DFT results

Hf2Nb16C15 in P1, far pair by WC (remark: doubtful: it includes the strain energy of another functional's geometry) → pair interaction energy (negative = attractive) 0.128 eV
Ta2O5 in C2/m by DFT-r2SCAN → hole mass parallel to the c-axis 1.2 m_0, hole eff. mass (b direction) 2.5 m_0, hole eff. mass (a direction) 20 m_0
TiSn₃SSe₇ in P3m1 by LAK (remark: doubtful: it includes the strain energy of another functional's geometry) → formation enthalpy -0.54 eV/atom
Ti₃W(PO₄)₆ in R3 by r2SCAN shifted to the HSE06 gap → static refractive index n(0) 1.86, clamped-ion dielectric permittivity ε(∞) 3.46, refractive index at a wavelength of 589 nm 1.92, optical birefringence (λ → ∞) 0.018, birefringence at 589 nm 0.022, constringence 18
Ti₂Mn₂CoIrSi₂ in P4̄m2 by DFT-r2SCAN → nearest-neighbour bond length d(Ti–Co) 2.47 Å, nearest-neighbour bond length d(Ti–Mn) 2.47 Å, nearest-neighbour bond length d(Mn–Si) 2.49 Å, nearest-neighbour bond length d(Ir–Si) 2.52 Å
copper monoiodide (CuI), neutral V_I in a sheet, I-rich case, periodic cell with 36 atoms by PET-OMat-S (machine-learned potential) → defect formation enthalpy ΔHf 2.01 eV
Ti4Ru5Zn in P4/mmm by DFT-r2SCAN → R at λ = 450 nm 60 %, R at λ = 550 nm 59 %, R at λ = 633 nm 56 %, R at λ = 650 nm 55 %
strontium pentafluoroaluminate (SrAlF₅) in C2/c by DFT-r2SCAN → main component Vzz of the EFG tensor at Sr -2.78 ×10²¹ V/m², EFG asymmetry (Sr) 0.38, magnitude of the Sr quadrupole coupling constant 20.5 MHz, highest-frequency Sr NQR line 3.38 MHz, main component Vzz of the EFG tensor at Al 2.87 ×10²¹ V/m², EFG asymmetry (Al) 0.83